Calculated properties

Ba5Sb2O2 (Cc), (101) facet
functional: r2SCAN meta-GGA
surface energy: 0.52 J/m²

Ag-Cu compound AgCu5 (Cmmm), (010) facet, 5.5 Å thick film
functional: DFT (PBEsol)
surface energy: 1.91 J/m²

lanthanum rhodium silicide (LaRh5Si2) (Immm), (011) facet, terminated by half a layer of La over Rh
functional: r2SCAN meta-GGA
surface energy: 1.95 J/m²

tungsten molybdenum boride (W2MoB6) (Cmcm), (110) facet
functional: r2SCAN meta-GGA
surface energy: 3.44 J/m²

Fe6Si2P (P-62m), (11-21) facet
functional: r2SCAN meta-GGA
surface energy: 1.64 J/m²

Nd14Cu2P6S7 (P6_3/mmc), (10-12) facet
functional: r2SCAN meta-GGA
surface energy: 1.51 J/m²

niobium platinum silicide (Nb36PtSi23) (Pmm2), (111) facet
functional: r2SCAN meta-GGA
surface energy: 2.44 J/m²

lutetium tantalum oxide (LuTa3O9) (P2_1/m), (10-1) facet, terminated by Lu over 2 O
functional: r2SCAN meta-GGA
surface energy: 1.22 J/m²

Th4Ge3N2 (C2/m), (20-3) facet
functional: r2SCAN meta-GGA
surface energy: 0.96 J/m²

magnesium nickel oxide (Mg5NiO6) (C2/m), (111) facet, terminated by Mg2O2 over MgNiO2
functional: r2SCAN+U
surface energy: 1.80 J/m²

Cs2SnCl2At2 (I4/mmm), (100) facet, 13.9 Å thick film
functional: HSEsol
remark: doubtful: it includes the strain energy of another functional's geometry
surface energy: 0.14 J/m²

Nb-W compound NbW4 (R-3m), (10-10) facet
functional: r2SCAN meta-GGA
surface energy: 3.55 J/m²

Cs2SiSe4 (C2/m), (010) facet
functional: r2SCAN meta-GGA
surface energy: 0.14 J/m²

Ra-Sn compound Ra2Sn (Fm-3m), (110) facet
functional: r2SCAN meta-GGA
surface energy: 0.39 J/m²

Ba4Zr3TiO12 (P4/mmm), (101) surface
functional: r2SCAN meta-GGA
surface energy: 1.19 J/m²

L12 NbRu3, (110) facet, terminated by half a layer of Ru over NbRu
functional: r2SCAN meta-GGA
surface energy: 2.71 J/m²

scandium indium sulfide (Sc6InS4) (Cmcm), (001) facet, terminated by half a layer of Sc over S
functional: r2SCAN meta-GGA
surface energy: 1.14 J/m²

Ag-Sn-Bi compound AgSnBi (I4mm), (100) facet, 5.0 Å thick film
functional: DFT (PBEsol)
surface energy: 0.56 J/m²

YHf3BN3 (Pm-3m), (100) facet
functional: r2SCAN meta-GGA
surface energy: 1.58 J/m²

Hg-Sn-Bi compound HgSnBi2 (R-3m), (11-20) facet, 6.6 Å thick film
functional: rev-vdW-DF2
surface energy: 0.45 J/m²

tantalum tungsten boride (Ta2WB2) (P4/mbm), (100) facet, 9.1 Å thick film
functional: vdW-DF3-opt1
remark: doubtful: it includes the strain energy of another functional's geometry
surface energy: 4.04 J/m²

CaPtGa (Pnma), (001) surface, ending in Ca over Pt
functional: r2SCAN meta-GGA
surface energy: 1.14 J/m²

Pr-Ni-Cd compound Pr2Ni2Cd (P4/mbm), (110) facet, terminated by half a layer of Cd over Pr
functional: r2SCAN meta-GGA
surface energy: 1.16 J/m²

copper phosphide (CuP15) (P2_1/c), (010) facet
functional: r2SCAN meta-GGA
surface energy: 0.12 J/m²